First-principles data

According to r2SCAN, Y3PdPt8 (space group R3m) has a convex hull distance ΔE_hull of 33 meV/atom, an E_coh per atom of 6.17 eV/atom, an electronic density of states at the Fermi level N(EF) of 0.76 per eV per atom, an unrenormalized Sommerfeld coefficient γ0 of 21.6 mJ/(mol K²), a calculated density of 14.75 g/cm³ and a ΔHf (incl. SOC) of -0.991 eV/atom.

At the r2SCAN level, cubic Cs2AgPbF6 (cesium silver lead fluoride) (space group No. 225) shows a convex hull distance ΔE_hull of 6 meV/atom, an E_coh per atom of 3.63 eV/atom, an electronic density of states at the Fermi level N(EF) of 0.16 per eV per atom, an unrenormalized Sommerfeld coefficient γ0 of 3.7 mJ/(mol K²), a calculated density of 5.90 g/cm³ and a ΔHf (incl. SOC) of -2.363 eV/atom.

At the r2SCAN level, rhombohedral Zr-Co-Al compound Zr3Co8Al (space group No. 160) shows a convex hull distance ΔE_hull of 65 meV/atom, an E_coh per atom of 5.12 eV/atom, an electronic density of states at the Fermi level N(EF) of 0.93 per eV per atom, an unrenormalized Sommerfeld coefficient γ0 of 26.4 mJ/(mol K²) and a calculated density of 7.93 g/cm³.

At the r2SCAN level, orthorhombic Sr2Ga3Ge (strontium gallium germanide) (space group No. 69) shows a convex hull distance ΔE_hull of 0.0 meV/atom, an E_coh per atom of 3.31 eV/atom, an electronic density of states at the Fermi level N(EF) of 0.22 per eV per atom, an unrenormalized Sommerfeld coefficient γ0 of 3.12 mJ/(mol K²) and a calculated density of 5.02 g/cm³.

According to r2SCAN, tetragonal Y-Al compound YAl8 (space group No. 139) has a convex hull distance ΔE_hull of 123 meV/atom, an E_coh per atom of 3.74 eV/atom, an electronic density of states at the Fermi level N(EF) of 0.41 per eV per atom, an unrenormalized Sommerfeld coefficient γ0 of 8.64 mJ/(mol K²) and a calculated density of 3.17 g/cm³.

According to r2SCAN, monoclinic Pd-Au-Zn compound PdAuZn (space group No. 8) has a convex hull distance ΔE_hull of 31 meV/atom, an E_coh per atom of 3.37 eV/atom, an electronic density of states at the Fermi level N(EF) of 0.21 per eV per atom, an unrenormalized Sommerfeld coefficient γ0 of 1.50 mJ/(mol K²), a calculated density of 13.34 g/cm³ and a ΔHf (incl. SOC) of -0.381 eV/atom.

At the r2SCAN level, orthorhombic MnNiAs (manganese nickel arsenide) (space group No. 62) shows a convex hull distance ΔE_hull of 17 meV/atom, an E_coh per atom of 3.98 eV/atom, an electronic density of states at the Fermi level N(EF) of 0.24 per eV per atom, an unrenormalized Sommerfeld coefficient γ0 of 1.71 mJ/(mol K²) and a calculated density of 7.53 g/cm³.

According to r2SCAN, CaTiIr2Si (space group I-4m2) has a convex hull distance ΔE_hull of 69 meV/atom, an E_coh per atom of 6.00 eV/atom, an electronic density of states at the Fermi level N(EF) of 0.66 per eV per atom, an unrenormalized Sommerfeld coefficient γ0 of 7.75 mJ/(mol K²), a calculated density of 9.26 g/cm³ and a ΔHf (incl. SOC) of -0.853 eV/atom.

According to r2SCAN, orthorhombic Y-Pd-In compound Y6Pd2In (space group No. 71) has a convex hull distance ΔE_hull of 10 meV/atom, an E_coh per atom of 4.52 eV/atom, an electronic density of states at the Fermi level N(EF) of 0.66 per eV per atom, an unrenormalized Sommerfeld coefficient γ0 of 13.95 mJ/(mol K²) and a calculated density of 5.86 g/cm³.

According to r2SCAN, orthorhombic La-Pt-Zn compound La2Pt9Zn (space group No. 65) has a convex hull distance ΔE_hull of 0.0 meV/atom, an E_coh per atom of 5.91 eV/atom, an electronic density of states at the Fermi level N(EF) of 0.43 per eV per atom, an unrenormalized Sommerfeld coefficient γ0 of 12.0 mJ/(mol K²), a calculated density of 15.68 g/cm³ and a ΔHf (incl. SOC) of -0.842 eV/atom.

At the r2SCAN level, orthorhombic Ca-La-Ru compound CaLa3Ru (space group No. 47) shows a convex hull distance ΔE_hull of 53 meV/atom, an E_coh per atom of 4.20 eV/atom, an electronic density of states at the Fermi level N(EF) of 1.08 per eV per atom, an unrenormalized Sommerfeld coefficient γ0 of 12.75 mJ/(mol K²) and a calculated density of 5.01 g/cm³.

According to r2SCAN, hexagonal Ca-Cu-Zn compound CaCu2Zn (space group No. 194) has a convex hull distance ΔE_hull of 15 meV/atom, an E_coh per atom of 3.01 eV/atom, an electronic density of states at the Fermi level N(EF) of 0.41 per eV per atom, an unrenormalized Sommerfeld coefficient γ0 of 3.88 mJ/(mol K²) and a calculated density of 5.17 g/cm³.

At the r2SCAN level, orthorhombic Hf5B6 (hafnium boride) (space group No. 65) shows a convex hull distance ΔE_hull of 17 meV/atom, an E_coh per atom of 7.13 eV/atom, an electronic density of states at the Fermi level N(EF) of 0.31 per eV per atom, an unrenormalized Sommerfeld coefficient γ0 of 8.0 mJ/(mol K²), a calculated density of 11.97 g/cm³ and a ΔHf (incl. SOC) of -0.861 eV/atom.

At the r2SCAN level, orthorhombic La-Fe-Al compound LaFeAl4 (space group No. 51) shows a convex hull distance ΔE_hull of 28 meV/atom, an E_coh per atom of 4.21 eV/atom, an electronic density of states at the Fermi level N(EF) of 0.36 per eV per atom, an unrenormalized Sommerfeld coefficient γ0 of 5.16 mJ/(mol K²) and a calculated density of 4.53 g/cm³.

At the r2SCAN level, orthorhombic Zr-Nb-Co compound ZrNbCo (space group No. 74) shows a convex hull distance ΔE_hull of 134 meV/atom, an E_coh per atom of 5.69 eV/atom, an electronic density of states at the Fermi level N(EF) of 0.77 per eV per atom, an unrenormalized Sommerfeld coefficient γ0 of 5.40 mJ/(mol K²) and a calculated density of 7.91 g/cm³.

According to r2SCAN, monoclinic Cu-Au-Al compound Cu2Au8Al (space group No. 12) has a convex hull distance ΔE_hull of 30 meV/atom, an E_coh per atom of 3.62 eV/atom, an electronic density of states at the Fermi level N(EF) of 0.27 per eV per atom, an unrenormalized Sommerfeld coefficient γ0 of 6.9 mJ/(mol K²), a calculated density of 16.1 g/cm³ and a ΔHf (incl. SOC) of -0.104 eV/atom.

According to r2SCAN, cubic Pt3O4 (platinum(II,IV) oxide) (space group No. 223) has a convex hull distance ΔE_hull of 0.0 meV/atom, an E_coh per atom of 4.63 eV/atom, an electronic density of states at the Fermi level N(EF) of 0.61 per eV per atom, an unrenormalized Sommerfeld coefficient γ0 of 10.01 mJ/(mol K²), a calculated density of 12.32 g/cm³ and a ΔHf (incl. SOC) of -0.592 eV/atom. As measured, Pt3O4 (cubic) has a density of 12.3 g/cm³. As measured, Pt3O4 (phase not stated) has a formation enthalpy of -163 kJ/mol (298 K).

According to r2SCAN+rVV10, orthorhombic La2CuTe (lanthanum copper telluride) (space group No. 63) has a convex hull distance ΔE_hull of 87 meV/atom, an E_coh per atom of 4.68 eV/atom, an electronic density of states at the Fermi level N(EF) of 0.63 per eV per atom, an unrenormalized Sommerfeld coefficient γ0 of 5.96 mJ/(mol K²), a calculated density of 6.67 g/cm³ and a ΔHf (incl. SOC) of -0.905 eV/atom.

According to r2SCAN, rhombohedral Mg-Rh-Pd-Au compound Mg4RhPd2Au (space group No. 166) has a convex hull distance ΔE_hull of 24 meV/atom, an E_coh per atom of 3.62 eV/atom, an electronic density of states at the Fermi level N(EF) of 0.42 per eV per atom, an unrenormalized Sommerfeld coefficient γ0 of 7.84 mJ/(mol K²), a calculated density of 8.02 g/cm³ and a ΔHf (incl. SOC) of -0.637 eV/atom.

At the r2SCAN+rVV10 level, trigonal Fr3Sn2Br9 (francium tin bromide) (space group No. 164) shows a convex hull distance ΔE_hull of 10 meV/atom, an electronic density of states at the Fermi level N(EF) of 0.02 per eV per atom, an unrenormalized Sommerfeld coefficient γ0 of 0.8 mJ/(mol K²), a calculated density of 5.34 g/cm³ and a ΔHf (incl. SOC) of -1.385 eV/atom.

At the r2SCAN level, monoclinic LaY2ScSe4 (lanthanum yttrium scandium selenide) (space group No. 10) shows a convex hull distance ΔE_hull of 52 meV/atom, an E_coh per atom of 5.27 eV/atom, an electronic density of states at the Fermi level N(EF) of 0.59 per eV per atom, an unrenormalized Sommerfeld coefficient γ0 of 11.12 mJ/(mol K²) and a calculated density of 5.79 g/cm³.

According to r2SCAN, tetragonal Mg-Ag compound Mg5Ag4 (space group No. 139) has a convex hull distance ΔE_hull of 46 meV/atom, an E_coh per atom of 2.37 eV/atom, an electronic density of states at the Fermi level N(EF) of 0.27 per eV per atom, an unrenormalized Sommerfeld coefficient γ0 of 5.67 mJ/(mol K²) and a calculated density of 5.48 g/cm³.

According to r2SCAN+rVV10, RhHfTe4 (space group P2/m) has a convex hull distance ΔE_hull of 103 meV/atom, an E_coh per atom of 4.38 eV/atom, an electronic density of states at the Fermi level N(EF) of 0.41 per eV per atom, an unrenormalized Sommerfeld coefficient γ0 of 5.76 mJ/(mol K²), a calculated density of 7.81 g/cm³ and a ΔHf (incl. SOC) of -0.629 eV/atom.

According to r2SCAN, tetragonal Pd-Au-Zn compound Pd6AuZn2 (space group No. 136) has a convex hull distance ΔE_hull of 24 meV/atom, an E_coh per atom of 3.76 eV/atom, an electronic density of states at the Fermi level N(EF) of 0.48 per eV per atom, an unrenormalized Sommerfeld coefficient γ0 of 10.17 mJ/(mol K²), a calculated density of 11.99 g/cm³ and a ΔHf (incl. SOC) of -0.323 eV/atom.

According to r2SCAN, SrCa2Pt9 (space group R-3m) has a convex hull distance ΔE_hull of 0.0 meV/atom, an E_coh per atom of 5.58 eV/atom, an electronic density of states at the Fermi level N(EF) of 0.50 per eV per atom, an unrenormalized Sommerfeld coefficient γ0 of 14.0 mJ/(mol K²), a calculated density of 14.29 g/cm³ and a ΔHf (incl. SOC) of -0.798 eV/atom.

According to r2SCAN, tetragonal Mg-Zr-Zn compound MgZrZn (space group No. 107) has a convex hull distance ΔE_hull of 66 meV/atom, an E_coh per atom of 3.11 eV/atom, an electronic density of states at the Fermi level N(EF) of 0.53 per eV per atom, an unrenormalized Sommerfeld coefficient γ0 of 3.78 mJ/(mol K²) and a calculated density of 5.17 g/cm³.

At the r2SCAN level, tetragonal Mn-Fe-Ni compound Mn2FeNi (space group No. 99) shows a convex hull distance ΔE_hull of 58 meV/atom, an E_coh per atom of 4.03 eV/atom, an electronic density of states at the Fermi level N(EF) of 0.40 per eV per atom, an unrenormalized Sommerfeld coefficient γ0 of 3.72 mJ/(mol K²) and a calculated density of 7.31 g/cm³.

At the r2SCAN level, rhombohedral Dy-Cu-Ga compound Dy2Cu12Ga5 (space group No. 166) shows a convex hull distance ΔE_hull of 53 meV/atom, an electronic density of states at the Fermi level N(EF) of 0.41 per eV per atom, an unrenormalized Sommerfeld coefficient γ0 of 18.2 mJ/(mol K²) and a calculated density of 8.87 g/cm³.

At the r2SCAN level, tetragonal Mg-Ag-Al compound Mg4Ag15Al (space group No. 123) shows a convex hull distance ΔE_hull of 13 meV/atom, an E_coh per atom of 2.78 eV/atom, an electronic density of states at the Fermi level N(EF) of 0.29 per eV per atom, an unrenormalized Sommerfeld coefficient γ0 of 13.4 mJ/(mol K²) and a calculated density of 8.36 g/cm³.

At the r2SCAN level, Ni3Rh3Se8 (space group R-3m) shows a convex hull distance ΔE_hull of 0.0 meV/atom, an E_coh per atom of 4.06 eV/atom, an electronic density of states at the Fermi level N(EF) of 0.54 per eV per atom, an unrenormalized Sommerfeld coefficient γ0 of 17.8 mJ/(mol K²) and a calculated density of 7.18 g/cm³.

According to r2SCAN, tetragonal Sc-Zr-Pd compound ScZr4Pd5 (space group No. 123) has a convex hull distance ΔE_hull of 83 meV/atom, an E_coh per atom of 5.37 eV/atom, an electronic density of states at the Fermi level N(EF) of 0.88 per eV per atom, an unrenormalized Sommerfeld coefficient γ0 of 20.7 mJ/(mol K²) and a calculated density of 8.49 g/cm³.

At the r2SCAN level, tetragonal Sr-Zn compound SrZn11 (space group No. 141) shows a convex hull distance ΔE_hull of 16 meV/atom, an E_coh per atom of 1.71 eV/atom, an electronic density of states at the Fermi level N(EF) of 0.16 per eV per atom, an unrenormalized Sommerfeld coefficient γ0 of 4.7 mJ/(mol K²) and a calculated density of 7.02 g/cm³.